Simulation summary

Within HSE06 with spin–orbit coupling, Sn$_{0.125}$Ge$_{0.875}$/Sn$_{0.09375}$Ge$_{0.90625}$, pseudomorphic on Ge$_{0.9}$Sn$_{0.1}$(001) is found to have a conduction band offset of Sn0.09375Ge0.90625 with respect to Sn0.125Ge0.875 of 0.0223 eV, a valence band offset of Sn0.125Ge0.875 with respect to Sn0.09375Ge0.90625 of 0.0436 eV, a computed band gap of Sn0.125Ge0.875 of 0.280 eV and a computed band gap of Sn0.09375Ge0.90625 of 0.346 eV.
Within HSE06 with spin–orbit coupling, GaP/Al$_{0.8125}$Ga$_{0.1875}$As$_{0.25}$P$_{0.75}$, pseudomorphic on GaP(001) is found to have a conduction band offset of Al$_{0.8125}$Ga$_{0.1875}$As$_{0.25}$P$_{0.75}$ with respect to GaP of -0.488 eV, a valence band offset of GaP with respect to Al$_{0.8125}$Ga$_{0.1875}$As$_{0.25}$P$_{0.75}$ of 0.252 eV, a computed band gap of GaP of 2.218 eV and a computed band gap of Al$_{0.8125}$Ga$_{0.1875}$As$_{0.25}$P$_{0.75}$ of 1.982 eV.
In$_{0.0625}$Al$_{0.375}$Ga$_{0.5625}$Sb/AlSb, pseudomorphic on InAs(001) was studied in HSE06 with spin–orbit coupling, where its conduction band offset of AlSb with respect to In$_{0.0625}$Al$_{0.375}$Ga$_{0.5625}$Sb equals 0.074 eV, its valence band offset of In$_{0.0625}$Al$_{0.375}$Ga$_{0.5625}$Sb with respect to AlSb equals 0.308 eV, its computed band gap of In$_{0.0625}$Al$_{0.375}$Ga$_{0.5625}$Sb equals 1.037 eV and its computed band gap of AlSb equals 1.419 eV.
In$_{0.125}$Al$_{0.375}$Ga$_{0.5}$As/Al$_{0.4375}$In$_{0.5625}$As, pseudomorphic on InP(001) was studied in HSE06 with spin–orbit coupling, where its conduction band offset of Al0.4375In0.5625As with respect to In0.125Al0.375Ga0.5As equals -0.0977 eV, its valence band offset of In0.125Al0.375Ga0.5As with respect to Al0.4375In0.5625As equals 0.169 eV, its computed band gap of In$_{0.125}$Al$_{0.375}$Ga$_{0.5}$As equals 1.22 eV and its computed band gap of Al0.4375In0.5625As equals 1.29 eV.
Within HSE06 with spin–orbit coupling, In$_{0.125}$Al$_{0.75}$Ga$_{0.125}$Sb/Al$_{0.625}$Ga$_{0.375}$As$_{0.0625}$Sb$_{0.9375}$, pseudomorphic on Al$_{0.5625}$Ga$_{0.4375}$Sb(001) is found to have a conduction band offset of Al$_{0.625}$Ga$_{0.375}$As$_{0.0625}$Sb$_{0.9375}$ with respect to In$_{0.125}$Al$_{0.75}$Ga$_{0.125}$Sb of -0.032 eV, a valence band offset of In$_{0.125}$Al$_{0.75}$Ga$_{0.125}$Sb with respect to Al$_{0.625}$Ga$_{0.375}$As$_{0.0625}$Sb$_{0.9375}$ of 0.000 eV, a computed band gap of In$_{0.125}$Al$_{0.75}$Ga$_{0.125}$Sb of 1.337 eV and a computed band gap of Al$_{0.625}$Ga$_{0.375}$As$_{0.0625}$Sb$_{0.9375}$ of 1.305 eV.